When In substituting for Sn in SnH2F2 (P21) (1 in 6) is calculated with DFT (PBEsol) (remark: doubtful: it includes the strain energy of another functional's geometry), the substitutional energy is 1.30 eV.
When TlMgMnBr5 (C2/c) is calculated with r2SCAN+U+rVV10, the distance to the convex hull is 72 meV per atom, the calculated density is 4.62 g cm⁻³ and the formation energy per atom including spin-orbit coupling is -1.268 eV atom⁻¹.
We ran r2SCAN+rVV10 shifted to the HSE06 gap on Cs2HgGeTe4 (I-42m) and found that its ordinary index n_o at 589 nm (E ⊥ c) is 3.10 and its index of refraction for c-polarized light (589 nm) is 3.56.
We ran HSE06 hybrid DFT on CsRbGeCl4 (I4mm) and found that its wavenumber of the lowest-lying optical phonon at the Brillouin zone centre (negative if imaginary) is -123.9 1/cm.
We ran r2SCAN meta-GGA on Zn(NH2)F (Pmm2) and found that its heat of formation is -1.03 eV atom⁻¹.
We ran r2SCAN+U on Cs2KV2F7 (I4/mmm) and found that its net spin moment is 0.00 μ_B/atom.
We ran r2SCAN meta-GGA on Cu5Au4Al (P-1) and found that its V/N is 14.2 Å3/atom.
When BaHOCl (P6_3mc) is calculated with r2SCAN meta-GGA, the wavenumber of the lowest-lying optical phonon at the Brillouin zone centre (negative if imaginary) is 29.83 1/cm, the mean electronic dielectric constant ε_∞ is 2.652, the isotropically averaged refractive index n(λ → ∞) is 1.628 and the extraordinary minus ordinary refractive index is -0.022.